DFT results

Formula	Symmetry	System	Method	Remark	Result
C8H20N22O6	P-1	-	r2SCAN+rVV10	-	volume 8.7 Å3/atom
La3CoGa2O9	P-3m1	-	r2SCAN+U	-	E above hull 26 meV per atom; density 7.38 g/cm3
Mg5In4Ga2	Pbam	-	r2SCAN	-	DOS at EF 0.32 per eV per atom
Ti3GeC	Pnma	-	r2SCAN	-	real part of the dielectric constant at a wavelength of 633 nm 6.2; Im(ε) at 633 nm 18
ordered ZrS1.25Se0.5Te0.25	P3m1	-	LDA	doubtful: it includes the strain energy of another functional's geometry	formation energy -1.41 eV per atom
Hf2Mo2N	Fd-3m	-	r2SCAN	-	density 12.08 g/cm3; ΔE vs. competing phases 102 meV per atom; E_coh 6.53 eV per atom; DOS(EF) 0.38 per eV per atom
ZrVO4	I4_1md	-	r2SCAN+U	-	Curie temp. 82 K; mean-field critical temperature 120 K; Weiss temperature 120 K; bandwidth of spin-wave excitations 118 meV; stiffness constant D in the magnon dispersion E = Dq² 156 meV Å²; exchange stiffness constant 0.92 pJ/m
BaMg2Si2O7	C2/c	-	r2SCAN	-	single-crystal elastic constant C46 -1.5 GPa
ordered Mg0.75Zn0.25Te	P-43m	F(Te)	r2SCAN+rVV10 with HSE06 band edges	-	(+1/-1) defect level above the top of the valence band 1.96 eV; (+1/-1) defect level below the bottom of the conduction band 0.86 eV
NiRh6Cu	C2/m	-	r2SCAN	-	single-crystal elastic constant C44 159 GPa; single-crystal elastic constant C55 112 GPa; single-crystal elastic constant C66 159 GPa; single-crystal elastic constant C15 -30.1 GPa; single-crystal elastic constant C25 -3.4 GPa; single-crystal elastic constant C35 35.4 GPa
Sc3Ag4Al4	Immm	-	r2SCAN	-	reflectance at a wavelength of 450 nm 42 %; reflectance at a wavelength of 550 nm 48 %; reflectance at a wavelength of 633 nm 55 %; reflectance at a wavelength of 650 nm 55 %
Sc2Rh3Ir3	Pmmm	-	r2SCAN	-	bare Drude plasma energy 5.44 eV; lowest bare plasma energy over all polarisations 5.15 eV; lowest plasmon frequency 11.96 eV; localized surface plasmon resonance quality factor −ε1/ε2 at 633 nm 0.76; solar-weighted absorptance of an optically thick sample 29 %; visible light transmittance of a 10 nm film 19 %
AgHfSi2O7	C2	-	r2SCAN	-	average on-site force constant of Ag 130 N/m; average on-site force constant of Hf 375 N/m; average on-site force constant of Si 699 N/m; average on-site force constant of O 308 N/m
CaMg2Bi2	P-3m1	-	r2SCAN and r2SCAN+rVV10	-	static dielectric constant 16.7
AgC3O4N	Pbca	-	r2SCAN	-	average Bader volume per Ag atom 18.3 Å3; average Bader volume per C atom 7.3 Å3; average Bader volume per O atom 13.5 Å3; average Bader volume per N atom 7.0 Å3
a-Se70As16Ge14	-	-	r2SCAN+rVV10	a learned potential made the glass	density 4.28 g/cm3